DFT results

Formula & Symmetry & Case & Method & Result & experiment \\
\hline
Mg2SiO4 & Fd-3m & +3% biaxial strain in the (110) plane & DFT (PBEsol) & lowest optical-branch frequency at the BZ center (negative for an imaginary mode) 171.8 cm^-1; average high-frequency dielectric constant 3.151; isotropically averaged refractive index n(λ → ∞) 1.775 & unstrained Mg2SiO4 (forsterite): refractive index 1.67 (at 589 nm, single value for birefringent crystal) \\
orthorhombic Ag$_{2}$CuTaS$_{4}$ & Pmn2$_{1}$ & at T = 300 K & r2SCAN meta-GGA & median free path ℓ of the phonons that carry heat 13 nm; median phonon group velocity (heat-carrying modes) 1.3 km s⁻¹; τ$_{median}$ of heat-conducting phonons 8.3 ps & - \\
CuAuIn2S4 & Fmm2 & - & r2SCAN meta-GGA & shear modulus 18.8 GPa; E 50.5 GPa; transverse contraction ratio 0.34; theoretical density 5.62 g cm⁻³; bulk modulus (K) 52.1 GPa; universal elastic anisotropy (A$_{U}$) 2.1 & - \\
orthorhombic ErAlGe & Cmcm & - & r2SCAN meta-GGA & abs. cross section per particle volume (small sphere in water, 400–700 nm) 11 μm²/μm³; abs. cross section per particle volume (small sphere in water, 700–1350 nm) 4.4 μm²/μm³ & - \\